Computed values

Q: What does r2SCAN give for intermetallic NbRuPt (space group Cmcm)?
A: The unscreened Drude plasma frequency ħω_p is 4.87 eV, the smallest eigenvalue of the unscreened plasma frequency tensor is 3.93 eV, the energy of the lowest plasmon mode is 13.03 eV, the absorptance averaged over the solar spectrum in the opaque limit is 36 %, the VLT (10 nm film) is 13 % and the width of the hyperbolic frequency range is 0.00 eV.

Task: estimate the r2SCAN result for intermetallic HfTi₁₂Sn₃ (space group Pmmm).
Answer: nearest-neighbour spacing d(Ti–Ti) 2.55 Å, nearest-neighbour Ti–Sn distance 2.91 Å and nearest-neighbour Hf–Ti distance 2.92 Å

Q: What does r2SCAN give for Mg2CoAuN (space group P4/mmm)?
A: The abs(m_spin) on Co (SOC) is 1.68 μ_B and the abs(m_spin) on N (SOC) is 0.18 μ_B.

Q: What does r2SCAN give for the (100) surface of ZrTiSi2 (space group Pmn21) (5.6 Å film) (remark: doubtful: it includes the strain energy of another functional's geometry)?
A: The surface formation energy is 1.89 J m⁻².